Calculated properties

## Y₂Pd₉Sn (#123)
r²SCAN results
permittivity at 633 nm (ε1): 4.8
permittivity at 633 nm (ε2): 23

## Ba₃La₃LuO₉ (#146)
PBEsol results
mean electron mass: 0.50 m_e

## Cs₄Ca₃F₁₀ (#139)
r²SCAN results
energy above hull: 0.0 meV/atom
cohesive energy: 4.68 eV/atom
density: 4.18 g/cm³

## Y₄SbAs₂P (#10)
r2SCAN+rVV10 results
remark: metallic, and in good metals electrons carry most of the heat
bulk over shear modulus: 1.48
longitudinal sound speed: 5.30 km/s
transverse sound speed: 3.16 km/s
mean sound speed: 3.50 km/s
Debye temperature: 355 K
minimum lattice thermal conductivity: 0.75 W/(m K)

## ordered Hf₀.₅Ti₁.₅Sb (#107)
r²SCAN results
plasma frequency: 3.27 eV
rms Fermi velocity: 3.49 ×10⁵ m/s
resistivity times mean free path: 16.9 ×10⁻¹⁶ Ω m²
lowest plasma frequency: 2.30 eV
highest plasma frequency: 3.66 eV
resistivity times mean free path along best axis: 13.7 ×10⁻¹⁶ Ω m²

## Na₂LiFeN₂ (#72)
r2SCAN+rVV10 results
volume: 15.8 Å³/atom

## ScSiTe3 (R-3)
r2SCAN+rVV10 results
density: 4.96 g/cm³
energy above competing phases: -35 meV/atom
cohesive energy: 4.11 eV/atom

## TiNbRhIr (#119)
r²SCAN results
sizes of spin moments (with spin-orbit coupling, Ti): 0.29 μB
sizes of spin moments (with spin-orbit coupling, Nb): 0.18 μB

## K₂RuW₃O₁₂ (#166)
r²SCAN results
quadrupole coupling size (Ru): 210 MHz
highest NQR line (Ru): 63.0 MHz
field gradient Vzz (W): -29.8 ×10²¹ V/m²
field gradient's asymmetry (W): 0.20

## sodium hexafluorophosphate (#225)
r²SCAN results
bulk modulus: 27 GPa

## Ga2O3 (Pbcn), +1% biaxial strain in the (010) plane
PBEsol results
lowest optical phonon at the zone centre (negative if imaginary): 132.6 cm⁻¹

## MgCd₄ZnS₆ (#6)
SG4 results
calculated widest gap near the Fermi level: 1.371 eV
calculated gap between filled and empty levels: 1.371 eV

## vanadium diarsenide (#12)
HSE06 + spin-orbit coupling results
undoped carriers of each sign (300 K): 1.5e+20 per cm³
undoped carriers of each sign (600 K): 2.1e+20 per cm³
undoped carriers of each sign (900 K): 3e+20 per cm³

## strontium aluminosilicate (#15)
r²SCAN results
mean Bader basin volume (Sr): 18.2 Å³
mean Bader basin volume (Al): 3.5 Å³
mean Bader basin volume (Si): 2.8 Å³
mean Bader basin volume (O): 18.1 Å³

## Li₂PtPoO₆ (#34)
HSE06 results
calculated band gap: 1.64 eV

## magnesium orthotellurate (#14)
r2SCAN shifted to the HSE06 gap results
onset of direct absorption at 1 per μm: 5.30 eV
calculated onset above band gap: 0.17 eV
onset of direct absorption at 10 per μm: 5.86 eV
direct absorption at 589 nm: 0.00 per μm
efficiency of an ideal solar cell 0.5 μm thick by direct absorption: 0.0 %

## Rb2AcReN4 (Pmn21)
r2SCAN shifted to the HSE06 gap results
refractive index at 589 nm (along a): 2.36
refractive index at 589 nm (along b): 2.22
refractive index at 589 nm (along c): 2.27

## ordered Ba₀.₅Ca₂.₅Mg (#71)
r²SCAN results
net moment: 0.00 μB/atom

## alpha′-digallium trisulfide (#9)
r²SCAN results
strongest infrared line: 304 cm-1
strongest infrared line's intensity: 424 km/mol
total infrared intensity: 1606 km/mol
highest polar longitudinal frequency: 432 cm-1
measured: Ga2S3 (γ, F-43m): zone-centre LO phonon = 10.8 THz (298 K, infrared reflectivity)

## Rb2ScPuSe4 (P2/m)
r2SCAN+rVV10 results
sizes of spin moments (with spin-orbit coupling, Pu): 4.61 μB
net spin moment (with spin-orbit coupling): 4.85 μB per formula unit

## Y₃GaTe₆ (#36)
r2SCAN+rVV10 shifted to the HSE06 gap results
refractive index at 589 nm (along a): 3.62
refractive index at 589 nm (along b): 3.38
refractive index at 589 nm (along c): 3.62

## CsLa₂CuS₄ (#63)
r2SCAN+rVV10 results
quadrupole coupling size (La): 8.52 MHz
highest NQR line (La): 1.83 MHz
field gradient Vzz (Cu): -2.03 ×10²¹ V/m²
field gradient's asymmetry (Cu): 0.01
quadrupole coupling size (Cu): 10.8 MHz
highest NQR line (Cu): 5.40 MHz

## La₂GaN₃ (010) surface (#15), outermost layer 2 La, subsurface 2 N, from the bulk band edges
HSE06 results
surface ionization energy: 2.74 eV

## CaZn₃S₄ (#38)
r²SCAN results
lowest optical phonon at the zone centre (negative if imaginary): 48.06 cm⁻¹
mean electronic relative permittivity: 5.033
long-wavelength refractive index (mean over directions): 2.244

## A-type dysprosium sesquioxide (101̄1) surface, outermost layer half a layer of O, subsurface Dy, from the bulk band edges
HSE06 results
remark: 4f levels left out
surface electron affinity: 1.14 eV

## K3Na2AlF9 (P-3m1)
r²SCAN results
mean Bader charge (K): 0.90 e
mean Bader charge (Na): 0.89 e
mean Bader charge (Al): 2.64 e
mean Bader charge (F): -0.79 e

## Y₅Rh₂In (#140)
r²SCAN results
mean Bader charge (Y): 1.41 e
mean Bader charge (Rh): -2.34 e
mean Bader charge (In): -2.32 e

## H-type lanthanum pyrosilicate
r2SCAN shifted to the HSE06 gap results
refractive index at long wavelengths: 1.78
electronic permittivity: 3.18
refractive index at 589 nm: 1.80
birefringence at long wavelengths: 0.026
birefringence at 589 nm: 0.027
Abbe number: 59
measured: La2Si2O7 (phase not stated): refractive index = 1.762 (at 589 nm, greatest principal value)

## Cr₂Hf₂C₃ (#160), +1% biaxial strain parallel to (101̄0)
PET-OMat-S (machine-learned potential) results
volume: 11.7 Å³/atom

## BaSrCu₂Se₂F₂ (#99), lanthanum substitutional on strontium (La_Sr), at the chemical potential limit most favorable to the defect
r2SCAN with HSE06 band edges results
remark: further charges may be stable
formation energy with Fermi level in mid gap: 0.98 eV

## Ca2LaNbO6 (Pc), Ca on La's site
DD-RSH-CAM results
transition level above valence band (+1/0): 1.67 eV
transition level below conduction band (+1/0): 4.73 eV
transition level above valence band (0/-1): 1.75 eV
transition level below conduction band (0/-1): 4.66 eV

## C9H10ClNO2 (P-1)
r2SCAN+rVV10 results
hole mass (at 18° from [1−10]): 5.7 m_e
hole mass (at 9° from [110]): 13 m_e